When a nitrogen atom occupying an oxygen lattice site (N_O) in LiNbO3-type LiTaO3 (in the growth that favours it most) is calculated with r2SCAN with HSE06 band edges, the defect formation energy at mid-gap is 1.95 eV.